Simulation summary

Calculations on RuPtCuAl3 in Pmm2, orthorhombic with PBEsol+SOC (remark: another spin order may be lower) yield a magnetic moment per formula unit of 0.68 μB.

Calculations on LaMgMnH6 in F-43m, cubic with HSE06 hybrid DFT yield a magnetic moment of 0.00 μB per formula unit.

Calculations on Hg4Po3Te in P3_121, trigonal with r2SCAN+rVV10 yield a total magnetic moment of 0.00 μB per formula unit.

With GGA-PBEsol, we obtain for ScTaTi4 in F-43m, cubic (remark: another spin order may be lower) a total spin moment of 6.3 μB/formula unit.

Calculations on FeCrBr4 in P2/c with r2SCAN+U+rVV10 yield a total spin moment per formula unit of 0.00 μB.

With r2SCAN+rVV10, we obtain for ZrSnO3 in Pca2_1, orthorhombic a net magnetic moment of 0.00 μB/formula unit.

With PBE0, we obtain for Sr3CaHf4O12 in Pm a total spin moment of 0.00 μB per formula unit.

With r2SCAN meta-GGA, we obtain for GdNiGe2 in Cmcm, orthorhombic a total magnetization of 0.00 μB per formula unit.